First-principles data

With TM, we obtain for ZrTaCGe (P6̄m2) (lattice fixed to that of HfZrCGe) a calculated VBM–CBM gap of 0.0 eV.

Calculations on Mg2CdPd3Zn2 (Immm) with r2SCAN yield an average volume per atom of 16 A^3/atom.

With r2SCAN, we obtain for Pd₂HfMg₂ (Cmmm) an unscreened Drude ħω_p of 5.59 eV, a lowest bare plasma energy over all polarisations of 5.36 eV, a lowest plasmon energy ħω_pl of 10.89 eV, a plasmonic quality factor −ε_1/ε_2 at 633 nm of 0.77, an opaque-surface solar absorptance α_sol of 35 % and a fraction of daylight transmitted by a 10-nm-thick film of 44 %.

With LDA, we obtain for cubic spinel Ga₂ZnO₄ (+1.6% [001] uniaxial strain) a m_e* of 0.24 m_e.